TaVH2Se4 (P-6m2) was studied in r2SCAN, where its magnetic moment equals 0.00 Bohr magnetons per atom.
KPtAuO₄ (Pnma, #62) was studied in r2SCAN, where its magnetic moment equals 0.00 Bohr magnetons per atom.
Within PBE, ZnIrF7 (C2/m) is found to have a magnetic moment of 0.00 Bohr magnetons per atom.
Within r2SCAN+rVV10, CrSCl (F-43m) is found to have a magnetic moment of 0.00 Bohr magnetons per atom.
Within r2SCAN, Fe4NiP (P-3m1) is found to have a magnetic moment of 1.83 Bohr magnetons per atom.
Within r2SCAN+rVV10, PbCu₂SiS₄ (P3₁21, #152) is found to have a magnetic moment of 0.00 Bohr magnetons per atom.
Within r2SCAN, K2MoO4 (I41/a) is found to have a magnetic moment of 0.00 Bohr magnetons per atom.
CsZrI₂F₅ (P2/m, #10) was studied in r2SCAN+rVV10, where its magnetic moment equals 0.00 Bohr magnetons per atom.
Within PBEsol, Li2Sb (Pmmn) is found to have a magnetic moment of 0.00 Bohr magnetons per atom.
CaMg₅Sb₂As₂ (P3̄m1, #164) was studied in r2SCAN+rVV10, where its magnetic moment equals 0.00 Bohr magnetons per atom.
Sc₃Ni₂CuGa₃ (P6̄2m, #189) was studied in r2SCAN, where its magnetic moment equals 0.00 Bohr magnetons per atom.
Co₂FeSb (Fm3̄m, #225) was studied in r2SCAN, where its magnetic moment equals 1.58 Bohr magnetons per atom.
In₂Te₃S₂ (Cmc2₁, #36) was studied in r2SCAN+rVV10, where its magnetic moment equals 0.00 Bohr magnetons per atom.
Within r2SCAN+D4, NbOBr₂ (C2/m, #12) is found to have a magnetic moment of 0.00 Bohr magnetons per atom.
Ca3Pd (Cmcm) was studied in r2SCAN, where its magnetic moment equals 0.00 Bohr magnetons per atom.
Within PBE, PtZnSn (F4̄3m, #216) is found to have a magnetic moment of 0.00 Bohr magnetons per atom.